Computed values

crystal & space group & method & result \\
\hline
MgN6Zr5 & C2/m & DFT-r2SCAN & partial DOS of Zr 4d states at EF per eV and Zr atom 0.48; partial DOS of N 2p states at EF per eV and N atom 0.10 \\
Rh2ZnZr & Fm-3m & DFT-r2SCAN & partial DOS of Zr 4d states at EF per eV and Zr atom 0.27; partial DOS of Rh 4d states at EF per eV and Rh atom 0.13; partial DOS of Zn 3d states at EF per eV and Zn atom 0.003 \\
Y3Sc4S8 & C2/m & DFT-r2SCAN & partial DOS of Y 4d states at EF per eV and Y atom 0.48; partial DOS of Sc 3d states at EF per eV and Sc atom 0.88; partial DOS of S 3p states at EF per eV and S atom 0.058 \\
κ-Hf9SW4 & - & DFT-r2SCAN & partial DOS of Hf 5d states at EF per eV and Hf atom 0.75; partial DOS of W 5d states at EF per eV and W atom 0.52; partial DOS of S 3p states at EF per eV and S atom 0.052 \\
Se2SnY3 & Immm & r2SCAN+rVV10 & partial DOS of Y 4d states at EF per eV and Y atom 0.46; partial DOS of Sn 5s states at EF per eV and Sn atom 0.004; partial DOS of Sn 5p states at EF per eV and Sn atom 0.16; partial DOS of Se 4p states at EF per eV and Se atom 0.056 \\
MnSb3Zr5 & P-62m & DFT-r2SCAN & partial DOS of Zr 4d states at EF per eV and Zr atom 0.71; partial DOS of Mn 3d states at EF per eV and Mn atom 0.94; partial DOS of Sb 5s states at EF per eV and Sb atom 0.009; partial DOS of Sb 5p states at EF per eV and Sb atom 0.069 \\
Ca3IrIn & Fmmm & DFT-r2SCAN & partial DOS of Ca 3d states at EF per eV and Ca atom 0.35; partial DOS of Ir 5d states at EF per eV and Ir atom 0.28; partial DOS of In 5s states at EF per eV and In atom 0.052; partial DOS of In 5p states at EF per eV and In atom 0.89 \\
PPd2SnSr & P4/nmm & DFT-r2SCAN & partial DOS of Sr 4d states at EF per eV and Sr atom 0.38; partial DOS of Pd 4d states at EF per eV and Pd atom 0.36; partial DOS of Sn 5s states at EF per eV and Sn atom 0.082; partial DOS of Sn 5p states at EF per eV and Sn atom 0.32; partial DOS of P 3p states at EF per eV and P atom 0.65 \\
Co2FeSi & P4/mmm & DFT-r2SCAN & partial DOS of Co 3d states at EF per eV and Co atom 0.15; partial DOS of Fe 3d states at EF per eV and Fe atom 0.33; partial DOS of Si 3p states at EF per eV and Si atom 0.20 \\
Fe2MnNi9 & P4/mmm & DFT-r2SCAN & partial DOS of Mn 3d states at EF per eV and Mn atom 0.13; partial DOS of Fe 3d states at EF per eV and Fe atom 0.16; partial DOS of Ni 3d states at EF per eV and Ni atom 0.46 \\
AgCa2Zn3 & Fmmm & DFT-r2SCAN & partial DOS of Ca 3d states at EF per eV and Ca atom 0.51; partial DOS of Ag 4d states at EF per eV and Ag atom 0.027; partial DOS of Zn 3d states at EF per eV and Zn atom 0.005 \\
CrMn2S6Tl3 & C2/m & DFT-r2SCAN & partial DOS of Tl 6s states at EF per eV and Tl atom 0.056; partial DOS of Tl 6p states at EF per eV and Tl atom 0.14; partial DOS of Mn 3d states at EF per eV and Mn atom 0.49; partial DOS of Cr 3d states at EF per eV and Cr atom 0.22; partial DOS of S 3p states at EF per eV and S atom 0.36 \\
Al3LaSc2 & P4/mmm & DFT-r2SCAN & partial DOS of La 5d states at EF per eV and La atom 0.62; partial DOS of La 4f states at EF per eV and La atom 0.18; partial DOS of Sc 3d states at EF per eV and Sc atom 0.55; partial DOS of Al 3p states at EF per eV and Al atom 0.25 \\
AlCeNi4 & Cmmm & DFT-r2SCAN & partial DOS of Ce 5d states at EF per eV and Ce atom 0.71; partial DOS of Ce 4f states at EF per eV and Ce atom 2.30; partial DOS of Ni 3d states at EF per eV and Ni atom 0.49; partial DOS of Al 3p states at EF per eV and Al atom 0.36 \\
Ag3HfZr & P4/nmm & DFT-r2SCAN & partial DOS of Hf 5d states at EF per eV and Hf atom 0.38; partial DOS of Zr 4d states at EF per eV and Zr atom 0.62; partial DOS of Ag 4d states at EF per eV and Ag atom 0.023 \\
Hg3S2Tl4 & C2/m & r2SCAN+rVV10 & partial DOS of Hg 5d states at EF per eV and Hg atom 0.002; partial DOS of Tl 6s states at EF per eV and Tl atom 0.031; partial DOS of Tl 6p states at EF per eV and Tl atom 0.12; partial DOS of S 3p states at EF per eV and S atom 0.089 \\
Sc12Co5Sn & Immm & DFT-r2SCAN & partial DOS of Sc 3d states at EF per eV and Sc atom 0.53; partial DOS of Co 3d states at EF per eV and Co atom 0.32; partial DOS of Sn 5s states at EF per eV and Sn atom 0.009; partial DOS of Sn 5p states at EF per eV and Sn atom 0.10 \\
La4Pd12In & Im-3m & DFT-r2SCAN & partial DOS of La 5d states at EF per eV and La atom 0.23; partial DOS of La 4f states at EF per eV and La atom 0.050; partial DOS of Pd 4d states at EF per eV and Pd atom 0.13; partial DOS of In 5s states at EF per eV and In atom 0.037; partial DOS of In 5p states at EF per eV and In atom 1.20 \\
LiO2 & P21/c & DFT-r2SCAN & partial DOS of O 2p states at EF per eV and O atom 0.12 \\
CuO6PtTa & P42nm & r2SCAN+U & partial DOS of Cu 3d states at EF per eV and Cu atom 0.36; partial DOS of Pt 5d states at EF per eV and Pt atom 0.57; partial DOS of Ta 5d states at EF per eV and Ta atom 0.041; partial DOS of O 2p states at EF per eV and O atom 0.23 \\
BiLa4Te3 & I4/mmm & r2SCAN+rVV10 & partial DOS of La 5d states at EF per eV and La atom 0.81; partial DOS of La 4f states at EF per eV and La atom 0.19; partial DOS of Bi 6s states at EF per eV and Bi atom 0.005; partial DOS of Bi 6p states at EF per eV and Bi atom 0.12; partial DOS of Te 5s states at EF per eV and Te atom 0.003; partial DOS of Te 5p states at EF per eV and Te atom 0.061 \\
La4SeSnTe2 & P2/m & r2SCAN+rVV10 & partial DOS of Se 4p states at EF per eV and Se atom 0.039 \\
C3In3Sc2Zr4 & C2/c & DFT-r2SCAN & partial DOS of Sc 3d states at EF per eV and Sc atom 0.62; partial DOS of Zr 4d states at EF per eV and Zr atom 0.69; partial DOS of In 5s states at EF per eV and In atom 0.041; partial DOS of In 5p states at EF per eV and In atom 0.30; partial DOS of C 2p states at EF per eV and C atom 0.082 \\
Rh2Ir7Pt & P-1 & DFT-r2SCAN & partial DOS of Rh 4d states at EF per eV and Rh atom 1.15; partial DOS of Ir 5d states at EF per eV and Ir atom 0.96; partial DOS of Pt 5d states at EF per eV and Pt atom 0.77 \\
Ga2LaMgRh2 & P-3m1 & DFT-r2SCAN & partial DOS of La 5d states at EF per eV and La atom 0.57; partial DOS of La 4f states at EF per eV and La atom 0.073; partial DOS of Rh 4d states at EF per eV and Rh atom 0.34; partial DOS of Ga 4s states at EF per eV and Ga atom 0.032; partial DOS of Ga 4p states at EF per eV and Ga atom 0.36 \\
AgPt4Sn3Sr2 & P-4m2 & DFT-r2SCAN & partial DOS of Sr 4d states at EF per eV and Sr atom 0.37; partial DOS of Pt 5d states at EF per eV and Pt atom 0.31; partial DOS of Ag 4d states at EF per eV and Ag atom 0.063; partial DOS of Sn 5s states at EF per eV and Sn atom 0.057; partial DOS of Sn 5p states at EF per eV and Sn atom 0.54 \\
CoGa3Sr2 & P63/mmc & DFT-r2SCAN & partial DOS of Sr 4d states at EF per eV and Sr atom 0.31; partial DOS of Co 3d states at EF per eV and Co atom 0.86; partial DOS of Ga 4s states at EF per eV and Ga atom 0.058; partial DOS of Ga 4p states at EF per eV and Ga atom 0.33 \\
AsLa2Pd2Sb & P-6m2 & DFT-r2SCAN & partial DOS of As 4p states at EF per eV and As atom 0.060 \\
ScNi2Sb & P63/mmc & DFT-r2SCAN & partial DOS of Sc 3d states at EF per eV and Sc atom 0.67; partial DOS of Ni 3d states at EF per eV and Ni atom 0.77; partial DOS of Sb 5s states at EF per eV and Sb atom 0.013; partial DOS of Sb 5p states at EF per eV and Sb atom 0.51 \\
In4MgTe8Y3 & R-3m & r2SCAN+rVV10 & partial DOS of Y 4d states at EF per eV and Y atom 0.18; partial DOS of In 5s states at EF per eV and In atom 0.29; partial DOS of In 5p states at EF per eV and In atom 0.017; partial DOS of Te 5s states at EF per eV and Te atom 0.009; partial DOS of Te 5p states at EF per eV and Te atom 0.18 \\
Au2GaIn & C2/m & DFT-r2SCAN & partial DOS of Au 5d states at EF per eV and Au atom 0.076; partial DOS of In 5s states at EF per eV and In atom 0.14; partial DOS of In 5p states at EF per eV and In atom 0.32; partial DOS of Ga 4s states at EF per eV and Ga atom 0.13; partial DOS of Ga 4p states at EF per eV and Ga atom 0.36 \\
Ta3CrAl2C2 & P3m1 & DFT-r2SCAN & partial DOS of Ta 5d states at EF per eV and Ta atom 0.51; partial DOS of Cr 3d states at EF per eV and Cr atom 0.67; partial DOS of Al 3p states at EF per eV and Al atom 0.12; partial DOS of C 2p states at EF per eV and C atom 0.063 \\